First-principles data

| Formula | Space group | Functional | Result |
|---|---|---|---|
| tetragonal Mg2 S4 Se1 Zn3 | I-4m2 | HSE06 | unit cell volume (20 atoms) 433.4 Å³ |
| orthorhombic K3 Nb1 Se4 | Cmc21 | PBE | unit cell volume (32 atoms) 1090 Å³ |
| cubic O1 Sn2 Zr6 | Fm-3m | PET-OMat-S (machine-learned potential) | unit cell volume 728.2 Å³; number of atoms in the cell 36 |
| cubic H2 Sr1 | Fm-3m | MACE-MPA-0 (machine-learned potential) | unit cell volume 201.8 Å³; number of atoms in the cell 12; volume per atom 16.82 Å³ |
| cubic Ge1 Mg1 Ni2 | Fm-3m | r²SCAN | unit cell volume 199.0 Å³; number of formula units Z 4; volume per atom 12.44 Å³ |
| monoclinic Al2 La1 Th1 | P21/m | r²SCAN | unit cell volume (8 atoms) 226.6 Å³ |
| tetragonal Mo1 Ni2 Ru2 | I4mm | PET-OMat-S (machine-learned potential) | unit cell volume (Z = 2) 130.4 Å³ |
| rhombohedral As3 In4 Sb1 | R3m | MS-B86bl | unit cell volume (hexagonal axes) 736.4 Å³; number of formula units Z 3; volume per atom 30.68 Å³ |
| tetragonal Ni1 Pd2 | I4/mmm | MEAM (force field) | unit cell volume (Z = 2) 81.88 Å³ |
| MoSi2-type FeAl2 | I4/mmm | PET-OMAD-S+D3(BJ) (machine-learned potential) | unit cell volume 72.25 Å³; number of formula units Z 2 |
| trigonal ordered Sn0.5Si0.125Ge0.375 | P3m1 | GFN1-xTB (tight binding) | unit cell volume (8 atoms) 226.1 Å³ |
| rhombohedral C4 Mo1 Ti3 | R-3m | r²SCAN | unit cell volume (hexagonal axes) 243.7 Å³; number of formula units Z 3 |
| tetragonal Ga4 Sr1 | I4/mmm | WC | unit cell volume (Z = 2) 208.4 Å³ |
| trigonal Mg2 Mn1 N2 | P-3m1 | r²SCAN+rVV10 | unit cell volume (Z = 2) 112.0 Å³; volume per atom 11.20 Å³ |
| hexagonal B2 Fe1 Ru2 Th1 | P-6m2 | r²SCAN | unit cell volume 92.82 Å³; number of atoms in the cell 6 |
| Co3Cu2NiAl6 | Pm | r²SCAN | unit cell volume (12 atoms) 142.1 Å³ |
| hexagonal C2 Ta1 W1 | P63/mmc | r²SCAN | unit cell volume (Z = 2) 85.44 Å³ |
| hexagonal Ba1 Pb2 Rh3 | P6/mmm | PBEsol | unit cell volume 129.8 Å³; number of atoms in the cell 6; volume per atom 21.63 Å³ |
| tetragonal Ge3 Rh4 Sn1 Y2 | P-4m2 | r²SCAN | unit cell volume 182.4 Å³; number of formula units Z 1 |
| tetragonal Hg1 In2 Se4 | P-42m | AM05 | unit cell volume 203.9 Å³; number of atoms in the cell 7 |
| CaAuIn | P63/mmc | r²SCAN | unit cell volume 142.1 Å³; number of atoms in the cell 6 |
| trigonal C1 Ti2 | P-3m1 | GFN1-xTB (tight binding) | unit cell volume 38.05 Å³; number of atoms in the cell 3; volume per atom 12.68 Å³ |
| Li2TaNbS6 | R-3 | SevenNet-l3i5 (machine-learned potential) | unit cell volume (hexagonal axes) 572.5 Å³; number of formula units Z 3; volume per atom 19.08 Å³ |
| trigonal Al1 W2 | P-3m1 | r²SCAN | unit cell volume (Z = 1) 46.47 Å³ |
| monoclinic Hf1 N6 Ta2 Zr3 | C2 | PET-OMAD-S (machine-learned potential) | unit cell volume 269.7 Å³; number of atoms in the cell 24; volume per atom 11.24 Å³ |
| SiSn | R3m | GFN1-xTB (tight binding) | unit cell volume (hexagonal axes, 42 atoms) 1153 Å³; volume per atom 27.46 Å³ |
| SnS2O6 | Pa-3 | PBE | unit cell volume (36 atoms) 532.3 Å³ |
| orthorhombic Ga1 La2 Ru2 | Cmce | r²SCAN | unit cell volume 439.4 Å³; number of formula units Z 4 |
| cubic C1 Mg2 Sc6 | Fm-3m | mBEEF | unit cell volume 794.4 Å³; number of atoms in the cell 36 |
| tetragonal Co2 Mn1 Pd1 | P4mm | PET-OMat-S (machine-learned potential) | unit cell volume (4 atoms) 51.25 Å³ |
| orthorhombic C1 Cr3 | Immm | HSEsol | unit cell volume (Z = 2) 77.26 Å³ |
| monoclinic Mo1 O8 Ti2 W1 | Cm | LDA | unit cell volume 283.4 Å³; number of formula units Z 2 |